SrPdGeSi₂ (I4mm) by r²SCAN -> ε_1 at 633 nm 1.6, ε_2 at 633 nm 12
La₆Ga₂NF (Fm-3m) by r2SCAN+rVV10 -> ε_1 at 633 nm -10, ε_2 at 633 nm 22
Ti3Ta2C4 (C2/m) by r²SCAN -> ε_1 at 633 nm 6.4, ε_2 at 633 nm 21
RhPt₂Cu (P4/mmm) by r²SCAN -> ε_1 at 633 nm -19, ε_2 at 633 nm 22
Ti₃BiH (Pm-3m) by r²SCAN -> ε_1 at 633 nm 0.94, ε_2 at 633 nm 20
Zr12TiZn3 (P4/mmm) by r²SCAN -> ε_1 at 633 nm -7.2, ε_2 at 633 nm 22
La₂Pd₄Pt₂P (I4/mmm) by r²SCAN -> ε_1 at 633 nm 1.9, ε_2 at 633 nm 13
Zr₅Rh₂In₄ (Pbam) by r²SCAN -> ε_1 at 633 nm 1.3, ε_2 at 633 nm 24
Sc₆Cu₅Al (Cmmm) by r²SCAN -> ε_1 at 633 nm -1.1, ε_2 at 633 nm 10
Y6Mg2ON (Fm-3m) by r²SCAN -> ε_1 at 633 nm 5.2, ε_2 at 633 nm 14
Cu₃Au₈Al₂ (Cmmm) by r²SCAN -> ε_1 at 633 nm -18, ε_2 at 633 nm 6.0
SrCa2SnO (P4/mmm) by r²SCAN -> ε_1 at 633 nm 8.6, ε_2 at 633 nm 8.2
Y₅As₄Te (C2/m) by r2SCAN+rVV10 -> ε_1 at 633 nm 10, ε_2 at 633 nm 6.1
La3ZnO (Imma) by r2SCAN+rVV10 -> ε_1 at 633 nm -7.0, ε_2 at 633 nm 22
NbFeRuIr (Pmmm) by r²SCAN -> ε_1 at 633 nm 13, ε_2 at 633 nm 37
AuGaBi₃ (Ima2) by r2SCAN+rVV10 -> ε_1 at 633 nm -16, ε_2 at 633 nm 28